DFT results

[r2SCAN+rVV10] CsPdGaSe3 in Cmcm: heat of formation = -0.78 eV per atom
[DFT-PBEsol] TiAgCuAl in P4mm: heat of formation = -0.17 eV per atom
[r2SCAN+rVV10] SiSn in Imm2: heat of formation = 0.22 eV per atom
[DFT-r2SCAN] K3Mn2P2F in R-3m: heat of formation = -1.07 eV per atom
[r2SCAN+rVV10] SrAu4Zn in Cmmm: heat of formation = -0.50 eV per atom
[DFT-r2SCAN] PtGeO2 in R-3m: heat of formation = -0.72 eV per atom
[DFT-r2SCAN] BiOF in R-3m: heat of formation = -1.91 eV per atom
[DFT-HSE06] β-MnSe: heat of formation = -1.07 eV per atom; vs observed: MnSe (Fm-3m): formation enthalpy -0.922 eV/atom
[DFT-PBEsol] InS in Fm-3m: heat of formation = -0.45 eV per atom; vs observed: InS (Pnnm): formation enthalpy -133.9 kJ/mol (298 K)
[DFT-PBEsol] KCu2Se2 in I4/mmm: heat of formation = -0.53 eV per atom
[DFT-HSE06] GeSbAsO6 in P312: heat of formation = -1.33 eV per atom
[DFT-PBEsol] Zr2TiN in P6_3/mmc: heat of formation = -0.90 eV per atom